Calculated properties

Compound; Symmetry; System; Method; Remark; Result
CdSnSbP; Cc; temp. 300 K; r2SCAN+rVV10; -; "cubic forces at classical thermal displacements percent of harmonic 19; four phonon percent of heat carrying phonons scattering 15; tunnelling percent of conductivity 1"
YWN₂; P1̄; temperature: 300, grain: 20; r²SCAN; without scattering by electrons; "lattice thermal conductivity in its best direction at 300 K by the Boltzmann equation in r2SCAN 15.06 W/(m K); mean lattice thermal conductivity with one isotope of each element at 300 K by the Boltzmann equation in r2SCAN 13.56 W/(m K); lattice thermal conductivity along a at 300 K by the Boltzmann equation in r2SCAN 15.03 W/(m K); lattice thermal conductivity along b at 300 K by the Boltzmann equation in r2SCAN 13.99 W/(m K); lattice thermal conductivity along c at 300 K by the Boltzmann equation in r2SCAN 12.11 W/(m K)"
MgCoPt₂; P4/mmm; -; r2SCAN with spin–orbit coupling; -; "orbital moments (spins along c, Co) 0.102 μB; orbital moments (spins along c, Pt) 0.049 μB; orbital moments (spins along a, Co) 0.041 μB; orbital moments (spins along a, Pt) 0.045 μB"
NbRuCoTi; F4̄3m; -; WC; not the ground state; computed band gap 0.00 eV
Gd5Tc2O12; C2/m; -; r²SCAN; -; formation energy -3.09 eV/atom
Ta2NbW5; P-4m2; -; GGA-PBEsol; -; "density of states within about 0.2 eV of the Fermi level 0.480 states/eV per atom; shear modulus (Hill average) 113.8 GPa; Young's modulus (Hill average) 300.3 GPa; elastic constant C11 420.4 GPa; elastic constant C12 221.8 GPa; elastic constant C13 188.2 GPa"
LiMgInMo3O12; P-1; -; r²SCAN; -; "elastic constant (C24) 4.6 GPa; elastic constant (C25) -3.2 GPa; elastic constant (C26) 3.2 GPa; elastic constant (C34) 10.9 GPa; elastic constant (C35) -3.9 GPa; elastic constant (C36) 2.6 GPa"
KRhO₂; P6₃/mmc; -; r²SCAN; -; r2SCAN gap without the coupling 1.75 eV